| crystal | symmetry | method | average high-frequency dielectric constant ε∞ |
|---|---|---|---|
| trigonal SnZnSrF6 | P312 | r²SCAN | 2.68 |